monoclinic EuGa₃(BO₃)₄ (space group C2) | r²SCAN | hull distance 7 meV per atom | atomization energy per atom 5.98 eV atom⁻¹ | mass density 5.11 g/cm^3
rhombohedral KDyO₂ (space group R3̄m) | r²SCAN (remark: 4f levels left out) | hull distance 0.0 meV per atom | mass density 6.07 g/cm^3 [observed: density 5.95 g/cm³ (α-NaFeO2 type, powder, directly measured, not X-ray density)]
hexagonal Er₃NiGaS₇ (space group P6₃) | r²SCAN (remark: 4f levels left out) | hull distance 14 meV per atom | mass density 5.95 g/cm^3 | M_tot (excl. 4f) 0.00 μB per formula unit
cubic NaBa₂PuO₆ (space group Fm3̄m) | r²SCAN | hull distance 12 meV per atom | atomization energy per atom 5.33 eV atom⁻¹ | mass density 6.84 g/cm^3 | energy of formation including the spin-orbit interaction -2.855 eV atom⁻¹
trigonal Bi₂Ge₂S₅ (space group P3̄m1) | r²SCAN+rVV10 | hull distance 85 meV per atom | atomization energy per atom 3.48 eV atom⁻¹ | mass density 5.75 g/cm^3 | energy of formation including the spin-orbit interaction -0.232 eV atom⁻¹
orthorhombic Na₂PuBr₅ (space group Cmcm) | r²SCAN+rVV10 | hull distance 77 meV per atom | atomization energy per atom 3.46 eV atom⁻¹ | mass density 4.08 g/cm^3 | energy of formation including the spin-orbit interaction -1.772 eV atom⁻¹
TlPuTiCl6 (space group C2/c) | r²SCAN+U+rVV10 | hull distance 62 meV per atom | mass density 4.31 g/cm^3 | energy of formation including the spin-orbit interaction -1.886 eV atom⁻¹
triclinic BiNiCrO₅ (space group P1̄) | r²SCAN+U | hull distance 50 meV per atom | mass density 6.37 g/cm^3 | energy of formation including the spin-orbit interaction -1.489 eV atom⁻¹
monoclinic Na₂TbAcSe₄ (space group P2/m) | r²SCAN+rVV10 (remark: 4f levels left out) | hull distance 23 meV per atom | mass density 5.61 g/cm^3 | energy of formation including the spin-orbit interaction -1.963 eV atom⁻¹
K2Ga2O(PO4)2 (space group P-1) | r²SCAN | hull distance 25 meV per atom | atomization energy per atom 4.99 eV atom⁻¹ | mass density 3.16 g/cm^3
monoclinic Tl₂ScNpSe₄ (space group P2/m) | r²SCAN+rVV10 | hull distance 20 meV per atom | atomization energy per atom 4.47 eV atom⁻¹ | mass density 7.50 g/cm^3 | energy of formation including the spin-orbit interaction -1.314 eV atom⁻¹
monoclinic C₁₉H₁₈O₂ (space group Cc) | r²SCAN+rVV10 | hull distance 153 meV per atom | atomization energy per atom 5.11 eV atom⁻¹ | mass density 1.34 g/cm^3
tetragonal PuF₅ (space group I4/m) | r²SCAN+rVV10 | hull distance 2 meV per atom | atomization energy per atom 4.73 eV atom⁻¹ | mass density 6.39 g/cm^3 | energy of formation including the spin-orbit interaction -3.441 eV atom⁻¹
Ba2SrMoO6 (space group Fm-3m) | r²SCAN | hull distance 24 meV per atom | atomization energy per atom 5.70 eV atom⁻¹ | mass density 5.79 g/cm^3
triclinic Li₄IrO₅ (space group P1̄) | r²SCAN | hull distance 0.0 meV per atom | atomization energy per atom 4.45 eV atom⁻¹ | mass density 5.68 g/cm^3 | energy of formation including the spin-orbit interaction -1.698 eV atom⁻¹
monoclinic Cs₆H₂Br₃F (space group C2/m) | r²SCAN+rVV10 | hull distance 48 meV per atom | atomization energy per atom 2.79 eV atom⁻¹ | mass density 3.93 g/cm^3
orthorhombic TlBiHgTe₃ (space group Cmcm) | r²SCAN+rVV10 | hull distance 21 meV per atom | atomization energy per atom 2.46 eV atom⁻¹ | mass density 8.44 g/cm^3 | energy of formation including the spin-orbit interaction -0.209 eV atom⁻¹
monoclinic Rb₂ThRe₂N₆ (space group C2/m) | r²SCAN | hull distance 33 meV per atom | atomization energy per atom 5.35 eV atom⁻¹ | mass density 6.48 g/cm^3 | energy of formation including the spin-orbit interaction -0.679 eV atom⁻¹
SrInP (space group P3m1) | r²SCAN+rVV10 | hull distance 97 meV per atom | atomization energy per atom 3.55 eV atom⁻¹ | mass density 4.60 g/cm^3
tetragonal Na₂MnSnSe₄ (space group I4̄) | r²SCAN+rVV10 | hull distance 36 meV per atom | atomization energy per atom 3.41 eV atom⁻¹ | mass density 3.96 g/cm^3 | energy of formation including the spin-orbit interaction -0.907 eV atom⁻¹
monoclinic Sr₂Sb₃ (space group P2₁/c) | r²SCAN+rVV10 | hull distance 0.0 meV per atom | atomization energy per atom 3.42 eV atom⁻¹ | mass density 5.42 g/cm^3 | energy of formation including the spin-orbit interaction -0.971 eV atom⁻¹
cubic EuSc₂O₄ (space group Fd3̄m) | r²SCAN | hull distance 45 meV per atom | atomization energy per atom 6.69 eV atom⁻¹ | mass density 5.20 g/cm^3
triclinic C₁₄H₁₂ClN₅ (space group P1̄) | r²SCAN+rVV10 | hull distance 264 meV per atom | atomization energy per atom 5.03 eV atom⁻¹ | mass density 1.48 g/cm^3
cubic SrCeF₆ (space group Fm3̄m) | r²SCAN | hull distance 97 meV per atom | atomization energy per atom 5.41 eV atom⁻¹ | mass density 2.95 g/cm^3